DFT results

compound, space group, method, result
V4Rh, C2/m, r²SCAN, volume of the unit cell 132.3 Å³; number of formula units Z 2
HfTiTl4Al6, Fmm2, GGA-PBEsol, cell volume V 968.6 Å³; number of formula units Z 4